First-principles data

compound	symmetry	theory	remark	result
CoNi$_{5}$Al$_{9}$	R3	PBEsol	-	unit cell volume (hexagonal axes) 605.8 Å³; number of formula units Z 3
PtNi5Al2	R-3m	SCAN	-	unit cell volume (hexagonal axes) 275.5 Å³; number of atoms in the cell 24
Sc$_{3}$Rh$_{2}$In$_{3}$	P-62m	PBEsol	-	volume of the conventional unit cell (Z = 1) 153.7 Å³; volume per atom 19.22 Å³
zinc-blende beryllium sulfide	F-43m	MACE-MPA-0 (machine-learned potential)	-	unit cell volume (Z = 4) 114.8 Å³; volume per atom 14.35 Å³
ZrVO3(PO4)	P213	r²SCAN	-	cell volume (Z = 4) 653.6 Å³; volume per atom 16.34 Å³
Ba$_{2}$CaRuO$_{6}$	Fm-3m	HSEsol	not the ground state	unit cell volume 559.4 Å³; number of atoms in the cell 40
Ti$_{6}$CoS$_{2}$	P-62m	r²SCAN	-	unit cell volume 129.5 Å³; number of formula units Z 1
LiCaMgSiN3	C2/m	r²SCAN	-	conventional cell volume (28 atoms) 323.7 Å³; volume per atom 11.56 Å³
Y$_{8}$Pd	P-62m	MEAM (force field)	-	unit cell volume 277.0 Å³; number of formula units Z 1; volume per atom 30.77 Å³
V6Mo3AlZn2	Immm	r²SCAN	-	unit cell volume (24 atoms) 335.3 Å³
Ba$_{2}$BiFeSe$_{5}$	Pnma	r2SCAN+rVV10	-	volume of the unit cell 1065 Å³; number of atoms in the cell 36
AgHg$_{2}$GaSe$_{4}$	Ama2	PBEsol	-	unit cell volume (Z = 4) 850.8 Å³
V4FeSiC2	I4/mcm	PBE	-	volume of the unit cell (32 atoms) 337.9 Å³
ordered MgGeP$_{0.5}$Sb$_{0.5}$As	C2	r²SCAN	-	volume of the unit cell (16 atoms) 407.3 Å³; volume per atom 25.46 Å³
CsK$_{2}$Au$_{3}$As$_{2}$	R-3m	r²SCAN	-	cell volume V (hexagonal axes) 700.1 Å³; number of atoms in the cell 24
ordered NaBr$_{0.5}$Cl$_{0.5}$	P4/mmm	PET-OMAD-S (machine-learned potential)	-	unit cell volume (4 atoms) 96.76 Å³